{"compound": "HgCd2Se2S", "space_group": "Cmc21", "method": "a learned potential, harmonic, at constant volume, without any electrons' part, on a structure that the potential relaxed and DFT didn't", "harmonic heat capacity at 298 K by a learned potential [J/(mol K)]": 142.2}
{"compound": "Ta2Co2CuGe", "space_group": "Cmcm", "system": "element: Ge", "method": "a learned potential, harmonic, at constant volume, without any electrons' part, on a structure that the potential relaxed and DFT didn't", "harmonic heat capacity at 298 K by a learned potential [J/(mol K)]": 139.8}
{"compound": "Zn3PtO5", "space_group": "Pmn21", "method": "PET-MAD, harmonic, at constant volume, on a structure that the potential relaxed and DFT didn't", "harmonic heat capacity at 298 K by a learned potential [J/(mol K)]": 173.7}
{"compound": "Mg2TaO4", "space_group": "Pnnm", "method": "PET-MAD, harmonic, at constant volume, on a structure that the potential relaxed and DFT didn't", "harmonic heat capacity at 298 K by a learned potential [J/(mol K)]": 130.9}
{"compound": "FeTa2Te6", "space_group": "C2/m", "method": "PET-OMat, harmonic, at constant volume, on a structure that the potential relaxed and DFT didn't", "harmonic heat capacity at 298 K by a learned potential [J/(mol K)]": 217.8}
{"compound": "Ag2InGe", "space_group": "P21/m", "method": "PET-MAD, harmonic, at constant volume, on a structure that the potential relaxed and DFT didn't", "harmonic heat capacity at 298 K by a learned potential [J/(mol K)]": 96.4}
{"compound": "titanium diantimonide (TiSb2)", "space_group": "I4/mcm", "method": "a learned potential, harmonic, at constant volume, without any electrons' part, on a structure that the potential relaxed and DFT didn't", "harmonic heat capacity at 298 K by a learned potential [J/(mol K)]": 70.8}
{"compound": "Ba3Ti3O8", "space_group": "P4/mmm", "method": "a learned potential, harmonic, at constant volume, without any electrons' part, on a structure that the potential relaxed and DFT didn't", "harmonic heat capacity at 298 K by a learned potential [J/(mol K)]": 287}
{"compound": "Ca3TiO5", "space_group": "Pnma", "method": "PET-MAD, harmonic, at constant volume, on a structure that the potential relaxed and DFT didn't", "harmonic heat capacity at 298 K by a learned potential [J/(mol K)]": 178.2}
{"compound": "Cu15BeB16PSe31", "space_group": "P1", "method": "a learned potential, harmonic, at constant volume, without any electrons' part, on a structure that the potential relaxed and DFT didn't", "harmonic heat capacity at 298 K by a learned potential [J/(mol K)]": 1325}
{"compound": "Y2NiBi4", "space_group": "Pccm", "method": "PET-MAD, harmonic, at constant volume, on a structure that the potential relaxed and DFT didn't", "harmonic heat capacity at 298 K by a learned potential [J/(mol K)]": 171.5}
{"compound": "ordered Mg0.25Zn0.75O", "space_group": "Pmn21", "method": "a learned potential, harmonic, at constant volume, on a structure that the potential relaxed and DFT didn't", "harmonic heat capacity at 298 K by a learned potential [J/(mol K)]": 38.2}
{"compound": "PbLa7GaAl7O24", "space_group": "P1", "system": "element: Pb", "method": "a learned potential, harmonic, at constant volume, without any electrons' part, on a structure that the potential relaxed and DFT didn't", "harmonic heat capacity at 298 K by a learned potential [J/(mol K)]": 748}
{"compound": "Nd2PdPb", "space_group": "Pnma", "method": "PET-OMat, harmonic, at constant volume, on a structure that the potential relaxed and DFT didn't", "harmonic heat capacity at 298 K by a learned potential [J/(mol K)]": 98.0}
{"compound": "AuAlS2", "space_group": "R-3m", "method": "a learned potential, harmonic, at constant volume, without any electrons' part, on a structure that the potential relaxed and DFT didn't", "harmonic heat capacity at 298 K by a learned potential [J/(mol K)]": 86.0}
{"compound": "Mg2ZrAu", "space_group": "P3", "method": "PET-OMat, harmonic, at constant volume, on a structure that the potential relaxed and DFT didn't", "harmonic heat capacity at 298 K by a learned potential [J/(mol K)]": 94.4}
{"compound": "ordered In0.5Al1.5O3", "space_group": "C2/c", "method": "PET-MAD, harmonic, at constant volume, on a structure that the potential relaxed and DFT didn't", "harmonic heat capacity at 298 K by a learned potential [J/(mol K)]": 84.5}
{"compound": "RhAu3Sb2", "space_group": "P21/c", "method": "PET-MAD, harmonic, at constant volume, on a structure that the potential relaxed and DFT didn't", "harmonic heat capacity at 298 K by a learned potential [J/(mol K)]": 145.2}
{"compound": "CaGaSb2", "space_group": "Pbam", "method": "PET-MAD, harmonic, at constant volume, on a structure that the potential relaxed and DFT didn't", "harmonic heat capacity at 298 K by a learned potential [J/(mol K)]": 96.4}
{"compound": "Sc2GaTiO6", "space_group": "R-3", "method": "PET-MAD, harmonic, at constant volume, on a structure that the potential relaxed and DFT didn't", "harmonic heat capacity at 298 K by a learned potential [J/(mol K)]": 189}
{"compound": "Mg2IrO4", "space_group": "C2/m", "method": "PET-OMat, harmonic, at constant volume, on a structure that the potential relaxed and DFT didn't", "harmonic heat capacity at 298 K by a learned potential [J/(mol K)]": 130.2}
{"compound": "AgMg2GaSe4", "space_group": "Pmn21", "method": "a learned potential, harmonic, at constant volume, without any electrons' part, on a structure that the potential relaxed and DFT didn't", "harmonic heat capacity at 298 K by a learned potential [J/(mol K)]": 185.6}
{"compound": "Sr3LaWN5", "space_group": "P-1", "method": "PET-MAD, harmonic, at constant volume, on a structure that the potential relaxed and DFT didn't", "harmonic heat capacity at 298 K by a learned potential [J/(mol K)]": 205}
{"compound": "FeP3N6", "space_group": "P43212", "method": "PET-OMat, harmonic, at constant volume, on a structure that the potential relaxed and DFT didn't", "harmonic heat capacity at 298 K by a learned potential [J/(mol K)]": 144}